Computed values

crystal & space group & case & theory & remark & E$_{bind}$ (single Zn interstitial) [eV] \\
\hline
monoclinic NiPt$_{3}$Si$_{4}$ & No. 11 & zinc interstitial & r2SCAN & with one Ni atom pushed out of its site, with the framework broken & -1.79 \\